Q: What does r2SCAN+rVV10 give for Li4TiS4 [I-42m]?
A: The volume is 20.1 Å³/atom.